Task: estimate the HSE12s result for the (100) surface of MgTaGe [P4/nmm] (11.9 Å film).
Answer: work function 4.2 eV

Q: What does r²SCAN give for the (101) surface of Nb2O3 [C2/c]?
A: The work function is 4.3 eV.

Q: What does HSE give for a (110)-oriented surface of Y4Au3Zn [P4/mmm] (d_slab = 12.6 Å)?
A: The work function is 3.4 eV.

Task: estimate the r²SCAN result for the (103) surface of Lu3GeS2 [Immm].
Answer: work function 3.1 eV

Task: estimate the r²SCAN result for a (10-10)-oriented surface of Co3Si [P6_3/mmc].
Answer: work function 4.7 eV

Q: What does r²SCAN give for a (100)-oriented surface of Sr4Ca5 [I4/mmm] (top layer half a layer of Sr2Ca, then 2 Ca)?
A: The work function is 2.7 eV.

Q: What does r²SCAN give for a (110)-oriented surface of Li7Ge2 [Cmmm] (top layer Li, then Ge and Li)?
A: The work function is 3.1 eV.

Q: What does r2SCAN+rVV10 give for a (010)-oriented surface of Ba2YbInSe5 [Cmc2_1] (top layer Se, then InSe)?
A: The work function is 5.6 eV.

Task: estimate the r²SCAN result for a (110)-oriented surface of NiCo5S8 [F-43m] (top layer half a layer of S, then half a layer of Co, half a layer of S and NiCo3S4).
Answer: work function 5.5 eV

Task: estimate the r²SCAN result for a (0001)-oriented surface of Sc3Pb2N2 [P-3m1].
Answer: work function 4.7 eV